With r²SCAN+rVV10, we obtain for trigonal ordered MnSe1.5S0.5 (P-3m1, no. 164) an energy above the convex hull of 5 meV atom⁻¹, a cohesive energy of 3.73 eV/atom, a DOS at E_F of 0.24 per eV per atom, a γ_bare of 1.71 mJ/(mol K²) and a mass per unit volume of 5.18 g/cm³.
With r²SCAN+rVV10, we obtain for orthorhombic NiBi3 (Pnma, no. 62) a constant-volume heat capacity (Cv, 50 K) of 62.8 J/(mol K), a constant-volume heat capacity (Cv, 100 K) of 85.2 J/(mol K), a constant-volume heat capacity (Cv, 200 K) of 95.6 J/(mol K), a constant-volume heat capacity (Cv, 298 K) of 97.6 J/(mol K), a constant-volume heat capacity (Cv, 600 K) of 99.2 J/(mol K) and a constant-volume heat capacity (Cv, 1000 K) of 99.6 J/(mol K).
With r²SCAN+rVV10, we obtain for melt-quenched amorphous Ti0.8Nb0.12Pb0.08O1.98 (remark: a learned potential made the glass) a vibrational entropy at 300 K of 2.19 k_B per atom and an E_ZPE of 72.4 meV atom⁻¹.
With r2SCAN, we obtain for Ca2Sc2Ge2O (I4/mmm) an energy above the convex hull of 0.0 meV atom⁻¹, a cohesive energy of 4.88 eV/atom, a DOS at E_F of 0.10 per eV per atom, a γ_bare of 1.61 mJ/(mol K²) and a mass per unit volume of 3.82 g/cm³.
Calculations on cubic VPt7 (Fm-3m, no. 225) with PBEsol+DMFT yield a linear specific heat coefficient γ of 48.448 mJ/(mol K²).
Calculations on cubic La4Pd12As (Im-3m, no. 229) with r2SCAN yield an energy above the convex hull of 0.0 meV atom⁻¹, a cohesive energy of 4.84 eV/atom, a DOS at E_F of 0.21 per eV per atom, a γ_bare of 8.5 mJ/(mol K²) and a mass per unit volume of 9.92 g/cm³.
Calculations on monoclinic La6SbP3S2 (C2/m, no. 12) with r²SCAN+rVV10 yield an energy above the convex hull of 36 meV atom⁻¹, a cohesive energy of 5.74 eV/atom, a DOS at E_F of 0.32 per eV per atom, a γ_bare of 9.1 mJ/(mol K²), a mass per unit volume of 5.49 g/cm³ and an E_form (SOC) of -1.999 eV/atom.
Calculations on Ag2Te3 (Immm) with r²SCAN+rVV10 yield an energy above the convex hull of 97 meV atom⁻¹, a cohesive energy of 2.72 eV/atom, a DOS at E_F of 0.25 per eV per atom, a γ_bare of 3.00 mJ/(mol K²), a mass per unit volume of 7.04 g/cm³ and an E_form (SOC) of 0.054 eV/atom.
With r2SCAN, we obtain for tetragonal Ca2Rh3CuGe4 (P-4m2, no. 115) an energy above the convex hull of 117 meV atom⁻¹, a cohesive energy of 4.63 eV/atom, a DOS at E_F of 0.58 per eV per atom, a γ_bare of 13.6 mJ/(mol K²) and a mass per unit volume of 6.92 g/cm³.
Calculations on hexagonal Nb3C2As (P63/mmc, no. 194) with r2SCAN yield an energy above the convex hull of 62 meV atom⁻¹, a cohesive energy of 6.89 eV/atom, a DOS at E_F of 0.63 per eV per atom, a γ_bare of 8.88 mJ/(mol K²) and a mass per unit volume of 7.86 g/cm³.
Calculations on hexagonal ScFe6Sn6 (P6/mmm, no. 191) with r2SCAN yield a constant-volume heat capacity (Cv, 50 K) of 91 J/(mol K), a constant-volume heat capacity (Cv, 100 K) of 212 J/(mol K), a constant-volume heat capacity (Cv, 200 K) of 289 J/(mol K), a constant-volume heat capacity (Cv, 298 K) of 307 J/(mol K), a constant-volume heat capacity (Cv, 600 K) of 320 J/(mol K) and a constant-volume heat capacity (Cv, 1000 K) of 322 J/(mol K).
With PBEsol+DMFT, we obtain for tetragonal RuPt4Pd (P4/mmm, no. 123) a linear specific heat coefficient γ of 18.234 mJ/(mol K²).